Computed values

1. LaSbF8 (P21/m), holes: HSE06 with spin–orbit coupling (remark: The holes are so heavy that they may hop rather than move in bands, which the calculation assumes) peak τ-scaled power factor σS²/τ at room temperature 3.9 ×10¹⁰ W/(m K² s), peak τ-scaled power factor σS²/τ at 600 K 3.3 ×10¹⁰ W/(m K² s), peak τ-scaled power factor σS²/τ at 900 K 3.3 ×10¹⁰ W/(m K² s)
2. benitoite-type KMgP₃O₉, holes in the valence band: HSE06 with spin–orbit coupling peak τ-scaled power factor σS²/τ at room temperature 12 ×10¹⁰ W/(m K² s), peak τ-scaled power factor σS²/τ at 600 K 20 ×10¹⁰ W/(m K² s), peak τ-scaled power factor σS²/τ at 900 K 23 ×10¹⁰ W/(m K² s)